Computed values

DFT-HSE06 gives Sr4RhCl3 (P2/c) a theoretical bandgap of 0.0 eV.
HSEsol predicts that Al5As7Ga3P (Pm, no. 6) (+1.6% uniaxial strain along [001]) has a theoretical bandgap of 1.8 eV.
DFT-r2SCAN predicts that FeGa5Ru4 (P4/mmm, no. 123) has a theoretical bandgap of 0.0 eV.
DFT-r2SCAN gives Ag3AuZn3 (Cmmm, no. 65) a theoretical bandgap of 0.0 eV.
DFT-HSE06 predicts that B2F8Pb (C2/m, no. 12) has a theoretical bandgap of 7.5 eV.
HSE12 gives the (110) surface of Ba4SbBr5 (C2/m) (19.0 Å film) a theoretical bandgap of 2.4 eV.
DFT-PBEsol predicts that Au6BaCaGa2 (P4mm, no. 99) (1 + 1 superlattice) has a theoretical bandgap of 0.0 eV.
DFT-HSE06 predicts that PZT 60/40 (Pb5Zr3Ti2O15) (Cm, no. 8) has a theoretical bandgap of 3.9 eV.
DFT-HSE06 predicts that Ce2N2S (P-3m1, no. 164) has a theoretical bandgap of 2.1 eV.
DFT (LDA) predicts that TaSe2 (R-3m) (+3.38% shear strain between [1-100] and [11-20]) has a theoretical bandgap of 0.0 eV. In the lab, unstrained TaSe2 (2H, P63/mmc) shows a band gap of 0 eV (a metal, no gap).
DFT-HSE06 gives a randomly mixed alloy of Mg2.25Sn0.75N2 (Ia-3, no. 206) (remark: The cell didn't keep the structure that is given, since its atoms moved up to 1.9 Å from their sites and it was strained by 6%, so its values are those of a distorted form) a theoretical bandgap of 1.2 eV.
DFT-HSE06 gives cubic double perovskite barium bismuth oxide a theoretical bandgap of 0.3 eV.
r²SCAN0 predicts that LaHBrI (R3m) (at 1.5 GPa) has a theoretical bandgap of 5.4 eV.
PBE0 gives Ba17Ca9NaO27 (Cm, no. 8) a theoretical bandgap of 0.6 eV.
DFT-HSE06 gives As3ScY2 (P-3m1, no. 164) a theoretical bandgap of 0.0 eV.
optB86b-vdW gives CaOsPtSi2 (I-4m2, no. 119) a theoretical bandgap of 0.0 eV.
r²SCAN+D3(BJ) predicts that a (11-20)-oriented surface of Hg2SeTe3Zn2 (P3m1, no. 156) (4.4 Å film) has a theoretical bandgap of 2.3 eV.
DFT-HSE06 predicts that Br8CeNaSn2 (P2/m, no. 10) has a theoretical bandgap of 3.4 eV.
DFT-HSE06 gives C6H10CoN2O8 (C2/c, no. 15) a theoretical bandgap of 3.6 eV.
DFT-HSE06 gives Br10ORe2Tl3 (I4/mmm, no. 139) a theoretical bandgap of 1.0 eV.
DFT-HSE06 predicts that Ga2Rb2Sb2Se (C2/m, no. 12) has a theoretical bandgap of 0.5 eV.
WC predicts that Mg2Si2Y (I4/mmm, no. 139) has a theoretical bandgap of 0.0 eV.
DFT-HSE06 gives BiS4U (P2/m, no. 10) a theoretical bandgap of 2.1 eV.
rSCAN gives a (100)-oriented surface of CsH2O2P (Pnma, no. 62) (12.7 Å film) a theoretical bandgap of 5.4 eV.